rVV10 run on monoclinic Cu3AlIn2Se6 (C2) finished: volume of the unit cell = 563.3 Å³, number of formula units Z = 2, volume per atom = 23.47 Å³
r2SCAN+rVV10 run on orthorhombic La4RhCl5 (Immm) finished: unit cell volume (20 atoms) = 555.8 Å³
r2SCAN meta-GGA run on rhombohedral PbGeSTe (R3m) finished: volume of the unit cell (hexagonal axes, Z = 3) = 334.1 Å³
r2SCAN+rVV10 run on monoclinic Cu2SnS3 (Cc) finished: unit-cell volume = 473.3 Å³, number of formula units Z = 4, volume per atom = 19.72 Å³
r2SCAN+rVV10 run on tetragonal Ta5VRu2 (I4/mmm) finished: volume of the unit cell = 256.0 Å³, number of atoms in the cell = 16
GGA-PBEsol run on rhombohedral In2GaAlSb4 (R3m) finished: unit cell volume (hexagonal axes) = 762.4 Å³, number of formula units Z = 3
HSE06 hybrid DFT run on tetragonal Nb2W (I4/mmm) finished: cell volume (6 atoms) = 102.1 Å³
r2SCAN meta-GGA run on trigonal SrBi2O6 (P-31m) finished: cell volume = 144.5 Å³, number of formula units Z = 1, volume per atom = 16.05 Å³
r2SCAN meta-GGA run on orthorhombic Zr2Os3Ir (Cmcm) finished: unit cell volume (Z = 4) = 401.3 Å³
r2SCAN+rVV10 run on rhombohedral In4Sb3 (R3m) finished: cell volume V (hexagonal axes, Z = 3) = 678.9 Å³, volume per atom = 32.33 Å³
Stillinger-Weber (force field) run on monoclinic ordered CdTe0.5Se0.5 (Cm) finished: volume of the unit cell = 491.7 Å³, number of atoms in the cell = 16
N12 run on cubic ZnGa2Se4 (Fd-3m) finished: cell volume V = 1203 Å³, number of atoms in the cell = 56
PET-OMat-S (machine-learned potential) run on tetragonal RhPt2Sn (P4/mmm) finished: unit-cell volume (Z = 1) = 65.02 Å³
r2SCAN+rVV10 run on trigonal Ni2Cu3Bi3 (P3) finished: cell volume (80 atoms) = 1588 Å³
r2SCAN meta-GGA run on GaSb2O6 (P42/mnm) finished: conventional cell volume = 210.4 Å³, number of formula units Z = 2, volume per atom = 11.69 Å³
PBE+D3(BJ) run on tetragonal SnCuO2 (P4mm) finished: cell volume = 62.22 Å³, number of atoms in the cell = 4
GGA-PBEsol run on rhombohedral Au2SbTe (R-3m) finished: conventional cell volume (hexagonal axes, 12 atoms) = 275.2 Å³
GGA-PBEsol run on monoclinic ordered In0.375Ga0.5Al0.125N (Pm) finished: volume of the conventional unit cell (16 atoms) = 203.5 Å³, volume per atom = 12.72 Å³
GGA-PBEsol run on Cd4STeSe2 (Pc) finished: volume of the unit cell = 457.7 Å³, number of formula units Z = 2
r2SCAN meta-GGA run on cubic RuPt (Pm-3m) finished: conventional cell volume = 29.59 Å³, number of atoms in the cell = 2
PBE+D3(BJ) run on trigonal ordered MoS1.5Te0.5 (P3m1) finished: volume of the conventional unit cell (6 atoms) = 112.8 Å³
r2SCAN meta-GGA run on GdLaO2 (C2/m) finished: volume of the unit cell (Z = 2) = 127.5 Å³
MACE-MPA-0 (machine-learned potential) run on hexagonal Th2CoAu3 (P-6m2) finished: conventional cell volume (Z = 1) = 133.5 Å³
r2SCAN+rVV10 run on tetragonal Cs2CaBr4 (I4/mmm) finished: cell volume V = 563.9 Å³, number of atoms in the cell = 14